Simulation summary

Within DFT-HSE06, Ir3Zn (#123) is found to have a Debye temperature Θ_D from the average sound velocity of 381.4 K.
Within DFT-r2SCAN, Zr4AlC2S (P-6m2) is found to have an unscreened Drude plasma energy of 2.96 eV, a lowest principal unscreened plasma frequency of 1.80 eV, an energy of the lowest plasmon mode of 18.83 eV, a solar absorptance at zero transmittance of 50 %, a T_lum (film thickness 10 nm) of 33 % and a spectral width of the hyperbolic regime of 0.00 eV.
Ag2SbBr6 (#58) was studied in r2SCAN+rVV10, where its imaginary part of the interband dielectric function at 0.5 eV equals 13, its imaginary part of the interband dielectric function at 0.75 eV equals 3.7, its imaginary part of the interband dielectric function at 1 eV equals 5.1, its imaginary part of the interband dielectric function at 1.25 eV equals 2.5, its imaginary part of the interband dielectric function at 1.5 eV equals 1.5 and its imaginary part of the interband dielectric function at 2 eV equals 1.2.
C10H4Cl5NO2S (#2) (uniaxial strain ε = -2% along [001]) was studied in rev-vdW-DF2 (remark: doubtful), where its electron effective mass equals 4.67 m0.
MnPdTe (Pnma) was studied in DFT-r2SCAN, where its decomposition energy (negative if stable) equals 106 meV atom⁻¹ and its density of states at the Fermi energy equals 0.02 per eV per atom.
Within DFT-r2SCAN, Ag3SbF12 (001) (#2) (outermost layer F, subsurface F and F) is found to have a work function of 8.70 eV.
FeZn (#123) (start: PBEsol) was studied in G0W0@PBEsol, where its τ_e at 2 eV (G₀W₀, PBEsol starting point) equals 2.7 fs, its electron λ_inel (2 eV, G₀W₀ on PBEsol) equals 1.9 nm, its inelastic lifetime τ of 2 eV holes from PBEsol-based G0W0 equals 3.5 fs, its hole inelastic mean free path at 2 eV (G0W0 on top of PBEsol) equals 1.0 nm, its electron λ_inel (5 eV, G₀W₀ on PBEsol) equals 1.5 nm and its ratio of majority-spin to minority-spin electron inelastic mean free paths at 2 eV (G0W0 on PBEsol) equals 9.4.
LaZrAsO (#129) was studied in DFT-r2SCAN, where its imaginary part of the interband dielectric function at 0.5 eV equals 19, its imaginary part of the interband dielectric function at 0.75 eV equals 3.9, its imaginary part of the interband dielectric function at 1 eV equals 0.59, its imaginary part of the interband dielectric function at 1.25 eV equals 0.34, its imaginary part of the interband dielectric function at 1.5 eV equals 0.35 and its imaginary part of the interband dielectric function at 2 eV equals 3.5.
Within DFT-r2SCAN, GdThB8 (Cmmm) is found to have an atomic volume of 10.6 Å3/atom.
La8Ru2Zn (#12) was studied in DFT-r2SCAN, where its magnetic moment per atom equals 0.15 μB/atom.
Cr2As (#129) was studied in DFT-r2SCAN, where its mean vibrational wavenumber of the Cr sublattice equals 171 cm-1 and its mean vibrational wavenumber of the As sublattice equals 167 cm-1.
HfPdAs (#139) was studied in DFT-r2SCAN, where its electric field gradient V_zz at Hf equals -11.9 ×10²¹ V/m², its η_Q(Hf) equals 0.00, its size of the Hf NMR quadrupolar coupling C_Q equals 970 MHz, its highest nuclear quadrupole resonance frequency of hafnium equals 208 MHz, its electric field gradient V_zz at As equals 5.96 ×10²¹ V/m² and its η_Q(As) equals 0.00.
Within DFT-r2SCAN, PbSiO4 (301) (#82) (remark: may be polar) is found to have a surface energy per unit area of 0.88 J/m2.
K2AlF6 (P-3m1) was studied in DFT-HSE06, where its density of states within about 0.2 eV of the Fermi energy equals 0.982 states/eV per atom.
cubic KTaO3 was studied in r2SCAN+D3 (remark: the highest of several), where its longitudinal-optical (LO) phonon frequency at the Brillouin zone center equals 808 cm-1.
Lu2MnS4 thiospinel (evaluated at temperature T = 600 K) was studied in DFT-r2SCAN, where its frequency at which the normalised accumulated lattice thermal conductivity for 100 nm crystallites reaches 50% equals 45 cm-1 and its frequency at which the normalised accumulated lattice thermal conductivity for 100 nm crystallites reaches 90% equals 96 cm-1.